Calculated properties

Within HSE06+SOC, electron transport in Al₈C₃N₄ in R-3m is found to have a thermopower at 600 K for a doping level of 1e+18 cm⁻³ of -10 uV/K, a thermopower at 600 K for a doping level of 1e+19 cm⁻³ of -10 uV/K, a thermopower at 600 K for a doping level of 1e+20 cm⁻³ of -10 uV/K and a thermopower at 600 K for a doping level of 1e+21 cm⁻³ of -20 uV/K.